Simulation summary

r2SCAN+rVV10 shifted to the HSE06 gap run on monoclinic Ba2GaSiP [#11] finished: theoretical offset of the absorption onset above the band gap = 0.38 eV, optical absorption edge at 10 μm⁻¹ (direct transitions only) = 0.99 eV, optical absorption coefficient for vertical transitions at a wavelength of 589 nm = 26 per μm, ideal PCE at 0.5 μm absorber thickness (direct transitions only) = 7.8 %
r2SCAN shifted to the HSE06 gap + spin-orbit coupling run on monoclinic Pb5S2I6 [#12] finished: theoretical offset of the absorption onset above the band gap = 0.33 eV, optical absorption edge at 10 μm⁻¹ (direct transitions only) = 2.60 eV, optical absorption coefficient for vertical transitions at a wavelength of 589 nm = 0.57 per μm, ideal PCE at 0.5 μm absorber thickness (direct transitions only) = 16.9 %
r2SCAN shifted to the HSE06 gap run on rhombohedral AlCr2VS6 (aluminum chromium vanadium sulfide) [#146] finished: theoretical offset of the absorption onset above the band gap = 0.25 eV, optical absorption edge at 10 μm⁻¹ (direct transitions only) = 2.00 eV, optical absorption coefficient for vertical transitions at a wavelength of 589 nm = 8.4 per μm, ideal PCE at 0.5 μm absorber thickness (direct transitions only) = 22.7 %
r2SCAN+rVV10 shifted to the HSE06 gap run on monoclinic Na2Sc2USe6 (sodium scandium uranium selenide) [#12] finished: theoretical offset of the absorption onset above the band gap = 0.08 eV, optical absorption edge at 10 μm⁻¹ (direct transitions only) = 3.46 eV, optical absorption coefficient for vertical transitions at a wavelength of 589 nm = 0.00 per μm, ideal PCE at 0.5 μm absorber thickness (direct transitions only) = 11.4 %
r2SCAN+rVV10 shifted to the HSE06 gap run on triclinic C11H9ClN2O4 [#2] finished: theoretical offset of the absorption onset above the band gap = 0.05 eV, optical absorption edge at 10 μm⁻¹ (direct transitions only) = 2.41 eV, optical absorption coefficient for vertical transitions at a wavelength of 589 nm = 0.00 per μm, ideal PCE at 0.5 μm absorber thickness (direct transitions only) = 17.7 %
r2SCAN+U shifted to the HSE06 gap run on Ac2NbVO6 [R-3] finished: theoretical offset of the absorption onset above the band gap = 0.51 eV, optical absorption edge at 10 μm⁻¹ (direct transitions only) = 1.97 eV, optical absorption coefficient for vertical transitions at a wavelength of 589 nm = 39 per μm, ideal PCE at 0.5 μm absorber thickness (direct transitions only) = 13.5 %
r2SCAN shifted to the HSE06 gap run on tetragonal Ti2Ni2AlSb (titanium nickel aluminum antimonide) [#122] finished: theoretical offset of the absorption onset above the band gap = 0.18 eV, optical absorption edge at 10 μm⁻¹ (direct transitions only) = 1.42 eV, optical absorption coefficient for vertical transitions at a wavelength of 589 nm = 67 per μm, ideal PCE at 0.5 μm absorber thickness (direct transitions only) = 22.9 %
r2SCAN shifted to the HSE06 gap + spin-orbit coupling run on K2CdPb [Cmcm] finished: theoretical offset of the absorption onset above the band gap = 0.21 eV, optical absorption edge at 10 μm⁻¹ (direct transitions only) = 1.18 eV, optical absorption coefficient for vertical transitions at a wavelength of 589 nm = 69 per μm, ideal PCE at 0.5 μm absorber thickness (direct transitions only) = 6.2 %